DFT results

DFT-r2SCAN run on Mo3Ba2As3 (P-6m2, no. 187) finished: plasma energy = 1.73 eV, rms electron group velocity at EF = 4.84 ×10⁵ m/s, interconnect figure of merit ρλ = 82.0 ×10⁻¹⁶ Ω m², lowest plasma frequency ωp = 0.92 eV, largest intraband plasma frequency = 2.71 eV, best-axis ρλ = 35.7 ×10⁻¹⁶ Ω m²
r²SCAN+rVV10 run on PdTeS (P3m1, no. 156) finished: plasma energy = 4.40 eV, rms electron group velocity at EF = 6.20 ×10⁵ m/s, interconnect figure of merit ρλ = 16.7 ×10⁻¹⁶ Ω m², lowest plasma frequency ωp = 4.07 eV, largest intraband plasma frequency = 4.55 eV, best-axis ρλ = 16.0 ×10⁻¹⁶ Ω m²
DFT-r2SCAN run on Pt4Ni3B2 (C2/m, no. 12) finished: plasma energy = 4.57 eV, rms electron group velocity at EF = 4.30 ×10⁵ m/s, interconnect figure of merit ρλ = 10.8 ×10⁻¹⁶ Ω m², lowest plasma frequency ωp = 4.00 eV, largest intraband plasma frequency = 5.45 eV, best-axis ρλ = 7.80 ×10⁻¹⁶ Ω m²
DFT-r2SCAN run on Tb5Si3B (P6_3/mcm, no. 193) finished: plasma energy = 2.07 eV, rms electron group velocity at EF = 2.22 ×10⁵ m/s, interconnect figure of merit ρλ = 27.6 ×10⁻¹⁶ Ω m², lowest plasma frequency ωp = 1.60 eV, largest intraband plasma frequency = 2.77 eV, best-axis ρλ = 15.0 ×10⁻¹⁶ Ω m²
DFT-r2SCAN run on NiMg2CaSr (P4/mmm, no. 123) finished: plasma energy = 3.74 eV, rms electron group velocity at EF = 5.13 ×10⁵ m/s, interconnect figure of merit ρλ = 19.3 ×10⁻¹⁶ Ω m², lowest plasma frequency ωp = 3.48 eV, largest intraband plasma frequency = 4.22 eV, best-axis ρλ = 15.6 ×10⁻¹⁶ Ω m²
DFT-r2SCAN run on gamma′-AlCu3 finished: plasma energy = 8.07 eV, rms electron group velocity at EF = 9.85 ×10⁵ m/s, interconnect figure of merit ρλ = 7.84 ×10⁻¹⁶ Ω m², lowest plasma frequency ωp = 7.42 eV, largest intraband plasma frequency = 8.95 eV, best-axis ρλ = 6.75 ×10⁻¹⁶ Ω m²
DFT-r2SCAN run on Zn3Cu (P6_3/mmc, no. 194) finished: plasma energy = 9.08 eV, rms electron group velocity at EF = 14.1 ×10⁵ m/s, interconnect figure of merit ρλ = 8.58 ×10⁻¹⁶ Ω m², lowest plasma frequency ωp = 8.95 eV, largest intraband plasma frequency = 9.15 eV, best-axis ρλ = 8.49 ×10⁻¹⁶ Ω m²
DFT-r2SCAN run on ZnRh2Zr3 (P4/mmm, no. 123) finished: plasma energy = 4.57 eV, rms electron group velocity at EF = 4.53 ×10⁵ m/s, interconnect figure of merit ρλ = 11.2 ×10⁻¹⁶ Ω m², lowest plasma frequency ωp = 3.35 eV, largest intraband plasma frequency = 5.08 eV, best-axis ρλ = 9.22 ×10⁻¹⁶ Ω m²
DFT-r2SCAN run on Fe2SbTe3 (Pm, no. 6) finished: plasma energy = 0.72 eV, rms electron group velocity at EF = 2.13 ×10⁵ m/s, interconnect figure of merit ρλ = 233 ×10⁻¹⁶ Ω m², lowest plasma frequency ωp = 0.48 eV, largest intraband plasma frequency = 0.82 eV, best-axis ρλ = 167 ×10⁻¹⁶ Ω m²
DFT-r2SCAN run on Zn5Ag2Ba5 (C2/m, no. 12) finished: plasma energy = 2.80 eV, rms electron group velocity at EF = 3.75 ×10⁵ m/s, interconnect figure of merit ρλ = 25.5 ×10⁻¹⁶ Ω m², lowest plasma frequency ωp = 2.49 eV, largest intraband plasma frequency = 3.29 eV, best-axis ρλ = 19.4 ×10⁻¹⁶ Ω m²
DFT-r2SCAN run on TiMn3S6 (R3, no. 146) finished: plasma energy = 0.97 eV, rms electron group velocity at EF = 1.68 ×10⁵ m/s, interconnect figure of merit ρλ = 96.7 ×10⁻¹⁶ Ω m², lowest plasma frequency ωp = 0.91 eV, largest intraband plasma frequency = 1.08 eV, best-axis ρλ = 80.0 ×10⁻¹⁶ Ω m²
DFT-r2SCAN run on Mn14FeCo (P4/mmm) finished: plasma energy = 3.53 eV, rms electron group velocity at EF = 3.26 ×10⁵ m/s, interconnect figure of merit ρλ = 13.9 ×10⁻¹⁶ Ω m², lowest plasma frequency ωp = 3.12 eV, largest intraband plasma frequency = 3.72 eV, best-axis ρλ = 12.8 ×10⁻¹⁶ Ω m²